Compound	Space group	Theory	Site-projected magnetic moment of Cr [Bohr magnetons]	Site-projected magnetic moment of Np [Bohr magnetons]
Tl2CrNpSe4	P2/m	r²SCAN+rVV10	3.34	3.42